Computed values

When α-PbF2 [Pnma] is calculated with PET-MAD-S 1.6 (machine-learned potential), the cell volume (Z = 4) is 193.1 Å³.
We ran OFR2 on TiHf2N3 [I4/mmm] and found that its cell volume (Z = 2) is 130.5 Å³.